First-principles data

ZnSn(BO₃)₂ (R3̄) by r2SCANh -> enthalpy of formation -2.22 eV atom⁻¹
LaSb (100)/IrO₂ (100), lattice match 3 by r2SCAN+rVV10 -> ideal work of separation (W_sep) 2.60 J/m2, minimum distance across the interface d_min 2.06 Å, work function of the film minus that of the substrate -2.33 eV